Computed values

crystal; space group; method; remark; net magnetic moment [μB per formula unit]
B2SeS; P2/m; rev-vdW-DF2; -; 0.00
Sr2FeBiO6; Fm-3m, #225; RPBE; not the ground state; 2.95
Cs2NaAl3F12; R-3m; GGA-PBE; -; 0.00
YNb3S6; P6322, #182; r2SCAN+rVV10; -; 0.00
Ag3NbSe4; P-43m, #215; r²SCAN; -; 0.00
SrTa2O6; Pnma; r²SCAN; -; 0.00
VNbSe4; Cmmm; DFT-LDA; -; 0.03
CsAlSi4Te10; I-4; r²SCAN; -; 0.00
Fe2PtPd; Pmm2, #25; GGA-PBEsol; another spin order may be lower; 6.34
Na2CuAs; Cmcm; r2SCAN+rVV10; -; 0.00
K4NpTa3O12; Im-3m; r²SCAN; -; 2.0
SrSc3As3; C2/m, #12; r²SCAN; -; 0.00
2H-VS2; P63/mmc; PBE+D3(BJ); other calculations of this phase find no net moment; 0.80
CrFe2B4; Immm, #71; r²SCAN; -; 0.00
CuNi3; Fmmm, #69; r²SCAN; another spin order may be lower; 1.93
rock-salt cesium bromide; Fm-3m, #225; r2SCAN+rVV10; -; 0.00